Simulation summary

With r2SCAN+rVV10, we obtain for Tl4HgTe3 (I4/mcm) a unit cell volume of 981.1 Å³, a number of atoms in the cell of 32 and a volume per atom of 30.66 Å³.

With DFT-r2SCAN, we obtain for VCo2Ni (R-3m) a unit cell volume (hexagonal axes, Z = 9) of 391.3 Å³ and a volume per atom of 10.87 Å³.

With GAM, we obtain for Ru3Ni2GeSi4 (Amm2) a unit cell volume of 237.0 Å³ and a number of atoms in the cell of 20.

With DFT-PBEsol, we obtain for TlGaF4 (I-4m2) a unit cell volume of 207.5 Å³ and a number of formula units Z of 2.